Simulation summary

Task: estimate the r2SCAN result for Ca4N2ClI in P-6m2, No. 187 (at 8 gigapascals).
Answer: wavenumber of the lowest-lying optical phonon at the Brillouin zone centre (negative if imaginary) 82.26 cm^-1

Task: estimate the HSE06 result for Sb_Sn (next to 2 Ge and 2 Sn) in Sn3SiGe4 in Pmm2, No. 25 (site fraction 1/12).
Answer: DOS within ~0.4 eV of EF 0.167 states/eV per atom

Task: estimate the HSE06 result for V_Cd in AgCd2GaSe4 in I-42m, No. 121 (remark: further charges may be stable).
Answer: (-/2-) thermodynamic transition level above the valence band edge 0.59 eV and (-/2-) thermodynamic transition level below the conduction band edge 0.85 eV

Task: estimate the DD-RSH-CAM result for Sn_In in In3GaO6 in R-3, No. 148.
Answer: (+/0) thermodynamic transition level above the valence band edge 4.07 eV and (+/0) thermodynamic transition level below the conduction band edge 0.02 eV

Task: estimate the r2SCAN result for LaCu5Sn in Pnma, No. 62.
Answer: lowest energy change on exchanging the positions of two dissimilar atoms 1.08 eV

Q: What does r2SCAN+rVV10 give for the Sb(0001)/LaFeO3(110) interface (remark: this method failed a lab check: work of separation)?
A: The work per unit area to separate the interface into two free surfaces is 0.33 J/m^2.

Task: estimate the r2SCAN+rVV10 with HSE06 band edges result for V_Ca in CaZn2Sb2 in P-3m1, No. 164.
Answer: (0/-) thermodynamic transition level above the valence band edge 0.01 eV, (0/-) thermodynamic transition level below the conduction band edge 0.49 eV, (-/2-) thermodynamic transition level above the valence band edge 0.04 eV and (-/2-) thermodynamic transition level below the conduction band edge 0.47 eV

Q: What does r2SCAN give for LuSi on InGaP2(110)?
A: The specific interfacial energy is -0.13 J/m^2.